crystal, space group, theory, unit-cell volume [Å³], number of atoms in the cell
SrInClBr₂, "P2₁/m, #11", MACE-MPA-0 (machine-learned potential), 370.1, 10